Computed values

We ran PET-OMAD-S (machine-learned potential) on orthorhombic Hf1 O4 Sn1 in No. 47 and found that its lowest optical phonon at the zone centre (negative if imaginary) is 36.57 cm⁻¹.
We ran PBEsol on a neutral silicon vacancy (next to 4 Si) in orthorhombic Ge1 Si2 in No. 53 (supercell of 24 atoms, under silicon-rich conditions) and found that its defect formation energy is 2.93 eV.
When monoclinic Br2 La4 P1 Si1 in No. 10 is calculated with r2SCAN+rVV10, the nearest neighbours (La–P) is 2.92 Å, the nearest neighbours (La–Si) is 2.94 Å and the nearest neighbours (La–Br) is 3.23 Å.
We ran r2SCAN+rVV10 on V5S8 in P312 (remark: metallic, and in good metals electrons carry most of the heat) and found that its bulk over shear modulus is 1.34, its longitudinal sound speed is 5.79 km/s, its transverse sound speed is 3.54 km/s, its mean sound speed is 3.91 km/s, its Debye temperature is 460 K and its minimum lattice thermal conductivity is 1.1 W/(m K).
We ran r²SCAN on TiMoGe4 in C2/m and found that its colour CIELAB (L*) is 78, its colour CIELAB (a*) is 2, its colour CIELAB (b*) is -2 and its colour CIELAB (C*) is 3.
When a small hole polaron in luzonite Ga0.75Al0.25As is calculated with r²SCAN (remark: no self-trapped carrier was found), the trapping energy is 0.00 eV.
When wurtz-stannite Cu2ZnSiS4 is calculated with r²SCAN, the largest Pockels coefficient is 1.47 pm/V, the largest n3r is 26.9 pm/V and the largest n3r over the permittivity along the field is 2.97 pm/V.
When hexagonal Li1 O4 Se1 Tl1 in No. 173 is calculated with HSE06, the theoretical least direct gap is 5.49 eV, the theoretical band gap with spin-orbit coupling is 5.22 eV and the theoretical least direct gap with spin-orbit coupling is 5.32 eV.
When cubic Eu1 Fe1 H6 K1 in No. 216 is calculated with r²SCAN, the distance to the next valence band of its spin is 0.00 eV and the distance to the valence top of the other spin is 1.49 eV.
When tetragonal Co1 Fe2 Pt1 (1 0 0) in No. 119 (d_slab = 3.6 Å) is calculated with HISS, the theoretical band gap is 0.00 eV.
When cubic Ca1 F12 K4 Zn3 in No. 229 is calculated with r²SCAN, the mean Bader charge (K) is 0.90 e, the mean Bader charge (Ca) is 1.64 e, the mean Bader charge (Zn) is 1.51 e and the mean Bader charge (F) is -0.82 e.
When electrons in the conduction band of monoclinic Al1 Ca2 O6 Sb1 in No. 14 is calculated with r2SCAN with spin–orbit coupling, the Seebeck coefficient at 300 K (doping 1e+18 per cm³) is -410 μV/K, the Seebeck coefficient at 300 K (doping 1e+19 per cm³) is -219 μV/K and the Seebeck coefficient at 300 K (doping 1e+20 per cm³) is -72 μV/K.
When trigonal F9 Mn2 Pb1 Rb3 in No. 164 is calculated with r2SCAN+U, the sizes of spin moments (with spin-orbit coupling, Mn) is 4.23 μB.
When tetragonal ordered In0.5Ga0.5Bi in No. 115 is calculated with r2SCAN+rVV10, the shear modulus is 14 GPa and the Young's modulus is 37 GPa.
We ran r²SCAN on trigonal ordered Hf0.5Zr1.5N in No. 164 and found that its states at the Fermi level is 0.68 per eV per atom.
We ran r²SCAN on cubic Y6 Zn23 in No. 225 and found that its interband ε2 (3 eV) is 19 and its interband ε2 (5 eV) is 6.0.
We ran LDA on SrIrGe2 in R-3m and found that its lowest optical phonon at the zone centre (negative if imaginary) is 72.26 cm⁻¹.
When monoclinic S4 Sn3 in No. 12 is calculated with r2SCAN+rVV10, the energy of formation is -0.43 eV/atom.
We ran r2SCAN with spin–orbit coupling on V6SnSi in Pm-3 and found that its orbital moments (spins along a, V) is -0.003 μB.
We ran r2SCAN+rVV10 on orthorhombic Br5 Ca1 In1 Rb2 in No. 36 and found that its theoretical band gap is 2.54 eV.
We ran HSE06 on tetragonal Cd1 Mg1 Te4 Zn2 in No. 121 and found that its theoretical least direct gap is 2.24 eV.
We ran r2SCAN+rVV10 on monoclinic Ba3 Ga1 Sb1 in No. 12 and found that its electrons per atom (filled shells, Ba 5p) is 6.0, its band centre from the Fermi level (filled shells, Ba 5p) is -14.33 eV, its electrons per atom (filled shells, Ga 4s) is 1.5, its band centre from the Fermi level (filled shells, Ga 4s) is -5.58 eV, its electrons per atom (filled shells, Ga 4p) is 2.9 and its electrons per atom (filled shells, Sb 5s) is 1.8.
We ran r²SCAN on monoclinic Na1 P2 S6 Sb1 in No. 14 and found that its electron mass (along c) is 0.57 m_e, its electron mass (along b) is 2.0 m_e and its electron mass (normal to the bc plane) is 5.1 m_e.
We ran PBEsol on orthorhombic Bi1 Ga1 O3 in No. 54 (+2.4% uniaxial deformation along [001]) and found that its volume is 14.0 Å³/atom.
When cubic Co4 Hf1 In1 in No. 216 is calculated with r²SCAN, the plasma frequency is 3.26 eV, the rms Fermi velocity is 1.96 ×10⁵ m/s, the resistivity times mean free path is 9.75 ×10⁻¹⁶ Ω m² and the spin polarisation of current is -2 %.
When tetragonal Cr1 Nb3 in No. 123 is calculated with PBEsol, the density of states within about 0.2 eV of the Fermi level is 1.127 states/eV per atom, the mean Fermi velocity is 4.733 10⁵ m/s, the shear modulus (Hill average) is 38.00 GPa, the Young's modulus (Hill average) is 107.1 GPa, the energy relative to the C2/m structure is -14.81 meV/atom and the Poisson's ratio (Hill average) is 0.410.
We ran r²SCAN on La2MgMnSe5 in Cmc21 and found that its energy above hull is 20 meV/atom, its cohesive energy is 4.65 eV/atom and its density is 5.60 g/cm³.
We ran r²SCAN on monoclinic F3 H1 Na2 O5 S1 Te1 in No. 14 and found that its shear modulus is 15.3 GPa, its Young's modulus is 39.9 GPa, its Poisson ratio is 0.31, its density is 3.49 g/cm³, its hydrostatic bulk modulus is 33.4 GPa and its universal anisotropy index is 0.64.
We ran PBEsol on tetragonal Cu2 Hg1 S4 Si1 in No. 121 and found that its lowest optical phonon at the zone centre (negative if imaginary) is 44.35 cm⁻¹.
When rock-salt SrSe in No. 225 is calculated with B3LYP, the static permittivity is 11.3. Measurements on it find a static permittivity of 8.5.
When triclinic As1 Ba1 F1 Se2 in No. 2 is calculated with r2SCAN+rVV10, the layer thickness between outermost nuclei is 10.49 Å, the layer spacing in the crystal is 13.40 Å and the shortest contact between layers is 3.54 Å.
We ran r²SCAN on CuZrF6 in P-1 and found that its field gradient Vzz (Cu) is -26.9 ×10²¹ V/m², its field gradient's asymmetry (Cu) is 0.06, its quadrupole coupling size (Cu) is 143 MHz, its highest NQR line (Cu) is 71.7 MHz, its field gradient Vzz (Zr) is -8.23 ×10²¹ V/m² and its field gradient's asymmetry (Zr) is 0.09.